First-principles data

At the vdW-DF level, La₄Se₃ (R3̄m) shows a conventional cell volume (hexagonal axes) of 689.6 Å³ and a number of atoms in the cell of 21.
According to rev-vdW-DF2, Ge3S2Te4 (P3m1) has a cell volume V (Z = 1) of 222.8 Å³ and a volume per atom of 24.75 Å³.